DFT-r2SCAN predicts that trigonal ScZrN (P3m1) has an ε$_2$ at 3 eV excluding the intraband (Drude) term of 8.4 and an ε$_2$ at 5 eV excluding the intraband (Drude) term of 8.0.
r²SCAN+U gives MgMo2O2(PO4)2 (P1) a ΔE to next VB (same spin) of 0.09 eV.
SevenNet-0 (machine-learned potential) gives Rb4AgH5 (R-3m) an average volume per atom of 23.2 Å^3/atom.
DFT-r2SCAN gives triclinic LiV$_4$TlC$_{42}$S$_8$ (P1) a mass per unit volume of 2.74 g cm⁻³, a formation energy ΔE$_{cp}$ relative to the most competing phases of 25 meV atom⁻¹, a cohesive energy (E$_{coh}$) of 6.79 eV atom⁻¹ and a density of states at the Fermi energy of 0.07 per eV per atom.
DFT-r2SCAN predicts that monoclinic CuGaTeS (Cc) has an index of refraction (polarization at polar angle 68° from z, azimuth 0° from x) of 3.094, a refractive index n$_b$ (E ∥ b) of 3.106 and an index of refraction (polarization at polar angle 22° from z, azimuth 180° from x) of 3.156.
DFT-r2SCAN gives rhombohedral Mg$_2$Rh$_3$In$_2$ (R$\bar{3}$m) a V$_{zz}$(Mg) of -1.20 ×10²¹ V/m², an EFG asymmetry (Mg) of 0.00, a Mg quadrupolar coupling constant C$_Q$ (absolute value) of 5.79 MHz, a highest Mg NQR frequency of 1.74 MHz, a V$_{zz}$(In) of 11.8 ×10²¹ V/m² and an EFG asymmetry (In) of 0.00.
DFT-r2SCAN gives trigonal TiV$_8$Mo$_3$ (P3m1) a Ti 3d projected DOS at the Fermi level (states/eV per Ti atom) of 0.28, a V 3d projected DOS at the Fermi level (states/eV per V atom) of 0.58 and a Mo 4d projected DOS at the Fermi level (states/eV per Mo atom) of 0.29.
r²SCAN + spin-orbit coupling gives n-type carriers in tetragonal Li$_6$MoN$_4$ (P4$_2$/nmc) a Seebeck coefficient S at T = 900 K and doping concentration 1e+18 cm⁻³ of -776 μV K⁻¹, a Seebeck coefficient S at T = 900 K and doping concentration 1e+19 cm⁻³ of -578 μV K⁻¹, a Seebeck coefficient S at T = 900 K and doping concentration 1e+20 cm⁻³ of -380 μV K⁻¹ and a Seebeck coefficient S at T = 900 K and doping concentration 1e+21 cm⁻³ of -188 μV K⁻¹.